First-principles data

When AlF6Pt (#12) is calculated with r²SCAN+rVV10, the unit cell volume is 191.8 Å³ and the number of atoms in the cell is 16.
We ran WC on Al3GaO8Zn2 (#166) and found that its unit cell volume (hexagonal axes) is 411.7 Å³ and its number of atoms in the cell is 42.
When AsSeCl (P63mc) is calculated with r²SCAN+D4, the cell volume V (6 atoms) is 145.0 Å³.
When CoRh (Cmcm) is calculated with RPBE (remark: not the ground state), the cell volume V is 105.3 Å³ and the number of atoms in the cell is 8.
We ran PET-OMAD-S (machine-learned potential) on MgZn2Se2Te (Cm) and found that its unit cell volume is 306.2 Å³ and its number of formula units Z is 2.
We ran EAM (force field) on Co4NiTa (#216) and found that its conventional cell volume is 293.3 Å³, its number of formula units Z is 4 and its volume per atom is 12.22 Å³.
When Ta2Nb3O12 (Pbcn) is calculated with r2SCAN, the unit cell volume (68 atoms) is 1239 Å³ and the volume per atom is 18.22 Å³.
When CaC2-type BaO2 is calculated with r²SCANh, the cell volume V is 98.94 Å³ and the number of formula units Z is 2.
We ran PBEsol on Cd3MgS3Se (#8) and found that its unit-cell volume is 399.5 Å³ and its number of formula units Z is 2.
When Cu2InMn6 (#71) is calculated with r2SCAN (remark: not the ground state; doubtful), the cell volume V (18 atoms) is 212.6 Å³.
When Mn2Co2Al7 (C2/m) is calculated with MACE-MPA-0 (machine-learned potential), the cell volume V is 295.0 Å³ and the number of formula units Z is 2.
When HfLiRh2 (#225) is calculated with r2SCAN, the cell volume V is 237.3 Å³, the number of atoms in the cell is 16 and the volume per atom is 14.83 Å³.
We ran WC on Sb (#221) and found that its unit-cell volume is 28.82 Å³ and its number of atoms in the cell is 1.
When Hf2Zr2TiC3N2 (Cm) is calculated with r2SCAN, the unit cell volume (20 atoms) is 239.2 Å³.
When Ge2MoTi2 (#127) is calculated with HSE06, the unit-cell volume (10 atoms) is 153.7 Å³.
We ran SevenNet-0 (machine-learned potential) on GeO8SiSn2 (#82) and found that its cell volume (24 atoms) is 251.2 Å³.
When O4Sn2Zr (#135) is calculated with PBEsol, the volume of the unit cell is 480.8 Å³, the number of formula units Z is 4 and the volume per atom is 17.17 Å³.
When AlPS4 (#23) is calculated with rev-vdW-DF2, the conventional cell volume is 291.2 Å³, the number of formula units Z is 2 and the volume per atom is 24.27 Å³.
We ran MS2 on zinc-blende InSb (F-43m) and found that its unit cell volume is 277.4 Å³ and its number of formula units Z is 4.
When Bi2InSbTe6 (#6) is calculated with PBE+D3(BJ), the cell volume is 322.7 Å³ and the number of formula units Z is 1.
We ran r²SCAN+rVV10 on InGaSe3 (P61) and found that its unit cell volume is 796.2 Å³, its number of atoms in the cell is 30 and its volume per atom is 26.54 Å³.
When GaAl2B2Sb5 (Imm2) is calculated with LDA, the unit-cell volume (Z = 2) is 470.8 Å³.
We ran r2SCAN on Ca2GaGe2Rh5 (#127) and found that its conventional cell volume (Z = 2) is 327.2 Å³ and its volume per atom is 16.36 Å³.
When fcc Sr is calculated with r2SCAN, the volume of the unit cell is 228.8 Å³ and the number of atoms in the cell is 4.
We ran PET-OMat-S (machine-learned potential) on Hg2MgTe4Zn (#82) and found that its volume of the unit cell is 548.6 Å³ and its number of formula units Z is 2.
When Mn2(BO3)(CO3) (P1) is calculated with r2SCAN, the unit cell volume (Z = 1) is 96.80 Å³.
When A15 AuV3 (#223) is calculated with LDA, the conventional cell volume is 109.0 Å³ and the number of atoms in the cell is 8.
When BeMoO4 (F-43m) is calculated with LDA, the volume of the unit cell (24 atoms) is 456.8 Å³.
When SnTe (#194) is calculated with PBEsol, the unit-cell volume (4 atoms) is 155.8 Å³.
We ran PET-OMat-S (machine-learned potential) on C2N3V5 (#166) and found that its unit-cell volume (hexagonal axes) is 266.4 Å³ and its number of atoms in the cell is 30.
When CuPt-ordered GaAlAs2 (R3m) is calculated with LDA, the unit-cell volume (hexagonal axes) is 268.3 Å³ and the number of atoms in the cell is 12.
We ran PET-OMat-S (machine-learned potential) on BiGeSb3SnTe8 (#6) and found that its unit-cell volume (Z = 1) is 449.7 Å³.